r²SCAN+rVV10 gives nevskite (BiSe) [P-3m1] (at 300 K) a percentage ratio of third-order to harmonic forces under classical thermal sampling of 21, a percentage contribution of four-phonon processes to the scattering of heat-carrying phonons of 11 and a coherence contribution to lattice thermal conductivity in percent of 10.
r2SCAN meta-GGA predicts that Sn2FeLa [P-1] has a Fe–Sn nearest-neighbor distance of 2.55 Å and a La–Fe nearest-neighbor distance of 3.24 Å.